DFT results

We ran HSE on Li in an interstitial position (Liᵢ) in non-crystalline O-La (40 at.% La, balance O) (averaged over sites) (remark: this method missed its lab check; a learned potential made the glass; only 3 of 6 sites gave a value) and found that its unrelaxed charge transition level from E_VBM, 0 → +1 in the 0 geometry is 2.82 eV and its 0 → +1 charge transition level below the conduction band bottom, atoms fixed in the relaxed structure of charge state 0 is 1.98 eV.

We ran r²SCAN on Cu in dilute solid solution in titanium tungsten carbide TiWC₂ (space group P6₃/mmc) and found that its dissolution energy of copper is 4.00 eV, its ΔH_sol(Cu) at saturation is 4.00 eV, its misfit volume of Cu is -0.1 Å3 and its ΔH_sol(saturation) − ΔH_sol(elemental reference) is 0.00 eV.

We ran r²SCAN on scheelite-type MoO₄Sr(101) (Sr termination above O, from the bulk band edges) and found that its conduction band minimum below the vacuum level is 1.9 eV.

We ran r2SCAN+U+rVV10 on the potassium sodium vanadium bromide K₃Na₃VBr₈ (space group R3̄m) and found that its asymptotic Curie temperature is -0.80 K.

When a neutral N vacancy (VN) in c-BN (at the N-rich extreme) is calculated with r²SCAN, the formation energy before relaxation is 8.56 eV and the net magnetic moment change Δμ is 1 Bohr magnetons.

When BiPS₄ (space group Ibca) is calculated with RPBE (remark: it relaxed far from the starting structure), the E_f is -0.3 eV per atom.

When Nb₄Pd intermetallic (space group C2/m) is calculated with r²SCAN, the absorption cross section per particle volume (C_abs/V) for a small sphere immersed in water, 400 to 700 nm is 11 μm²/μm³ and the absorption cross section per particle volume (C_abs/V) for a small sphere immersed in water, 700 to 1350 nm is 2.8 μm²/μm³.

We ran DD-RSH-CAM on a F-on-O antisite (F_O) in FO₅SeSrV (space group Pbca) (Wyckoff position 8c at (0.05, 0.02, 0.37)) and found that its (+1/0) defect level above the top of the valence band is 1.68 eV and its (+1/0) defect level below the bottom of the conduction band is 4.66 eV.

We ran LDA (VWN) on Hf₃S₃Se₂Te (space group P3m1) and found that its electronic density of states near the Fermi level (within about 0.2 eV) is 0.180 states/eV per atom.

When Se-for-Ge/Si substitution at the C49-phase TiSi₂(010)/Si₀.₅Ge₀.₅(001) interface (0.81 × 10¹⁴ atoms per square centimeter) is calculated with r²SCAN (remark: an idealized interface; this method failed its lab check), the segregation energy E_seg from the Si₀.₅Ge₀.₅ interior is -2.88 eV, the difference in dopant formation energy, interface minus bulk C49-TiSi₂ is -2.52 eV and the change in the conduction-band Schottky barrier with dopant segregation (doped − undoped) is 0.02 eV.

When Ba₄SrMg intermetallic (space group P4/mmm) is calculated with r²SCAN, the Mg-site V_zz is 0.33 ×10²¹ V/m², the (V_xx − V_yy)/V_zz at the Mg site is 0.00, the magnitude of the Mg quadrupole coupling constant is 1.59 MHz and the position of the highest-frequency peak in the magnesium NQR spectrum is 0.478 MHz.

We ran r²SCAN on Zr2Rh3Ir3 (space group Pmmm) and found that its reflectance at a wavelength of 450 nm is 56 %, its reflectance at a wavelength of 550 nm is 50 %, its reflectance at a wavelength of 633 nm is 57 % and its reflectance at a wavelength of 650 nm is 58 %.

When Ag₃AuZn₄ intermetallic (space group I4/mmm) is calculated with r²SCAN, the reflectance at a wavelength of 450 nm is 61 %, the reflectance at a wavelength of 550 nm is 70 %, the reflectance at a wavelength of 633 nm is 76 % and the reflectance at a wavelength of 650 nm is 78 %.

We ran r2SCAN+rVV10 on the cesium sodium bromide Cs₅NaBr₆ (space group C2/m) and found that its per-atom electron population of the occupied Cs(5p) states is 6.0, its occupied Cs 5p band center relative to the valence band maximum is -6.36 eV, its per-atom electron population of the occupied Br(4p) states is 5.8 and its occupied Br 4p band center relative to the valence band maximum is -0.37 eV.

We ran r²SCAN on Li₄PdCd intermetallic (space group Cmcm) and found that its real part of the dielectric function at 633 nm is -12 and its imaginary part of the dielectric function at 633 nm is 5.3.

We ran LDA+U on a free-standing 2D crystal of sodium uranium iodide Na₂UI₆ (space group R3̄) (1 layer thick) (remark: doubtful: the reference from which the result counts may be unsound) and found that its cleaving energy is 0.0 J m-2.